Simulation summary

Compound & Space group & Method & Result \\
\hline
YLa2O4Cl & No. 123 & DFT (r2SCAN) & unit cell volume (8 atoms) 145.6 Å³; volume per atom 18.20 Å³ \\
InCrAsO6 & No. 102 & r2SCAN+U & unit cell volume (18 atoms) 186.7 Å³ \\
Ti3Sb & No. 223 & PET-MAD-S 1.6 (machine-learned potential) & unit cell volume (Z = 2) 140.6 Å³ \\
ZnWO4 & P2/c & DFT (r2SCAN) & unit cell volume 131.5 Å³; number of atoms in the cell 12; volume per atom 10.96 Å³ \\